DFT results

ordered Bi2Te0.5S2.5 (space group C2/m, No. 12) by r2SCAN + SOC -> VB spin splitting 0.00 meV, α (VB spin splitting) 0.00 eV Å, energy separation of the spin-split conduction bands 0.00 meV, k-linear conduction-band spin-splitting coefficient 0.00 eV Å
YNb3S6 (space group P63/mcm, No. 193) by r2SCAN + SOC -> VB spin splitting 0.00 meV, α (VB spin splitting) 0.00 eV Å, energy separation of the spin-split conduction bands 0.00 meV, k-linear conduction-band spin-splitting coefficient 0.00 eV Å